| compound | symmetry | method | net magnetic moment [μB/formula unit] |
|---|---|---|---|
| NiTa$_2$Se$_2$S$_3$ | Cmc2$_1$, #36 | r2SCAN+rVV10 | 0.00 |